MgCuNaSiS4 (space group Pc) by a fit to the RPA's screening (on r2SCAN's bands) => inverse screening length μ 1.22 Å⁻¹